Computed values

formula, symmetry, case, method, result
h-tungstia, P63/mcm, free carriers (electrons), HSE06+SOC, Seebeck coefficient at 300 K (doping 1e+18 per cm³) -390 μV/K; Seebeck coefficient at 300 K (doping 1e+19 per cm³) -204 μV/K; Seebeck coefficient at 300 K (doping 1e+20 per cm³) -92 μV/K; Seebeck coefficient at 300 K (doping 1e+21 per cm³) -31 μV/K
Cu2ZnSiSe2S2, Fmm2, free carriers (electrons), HSE06+SOC, Seebeck coefficient at 300 K (doping 1e+18 per cm³) -290 μV/K; Seebeck coefficient at 300 K (doping 1e+19 per cm³) -119 μV/K; Seebeck coefficient at 300 K (doping 1e+20 per cm³) -42 μV/K